Computed values

When CoAl2 (P-62m) is calculated with DFT-r2SCAN, the mean interband ε″ (800–2500 nm) is 31.
We ran DFT-r2SCAN on Rh4FeTi5 (No. 123) and found that its mean interband ε″ (800–2500 nm) is 44.
We ran DFT-r2SCAN on Ga2PdNb (No. 123) and found that its mean interband ε″ (800–2500 nm) is 31.
When Sc3PtGaAl2Ge2 (Amm2) is calculated with DFT-r2SCAN, the mean interband ε″ (800–2500 nm) is 19.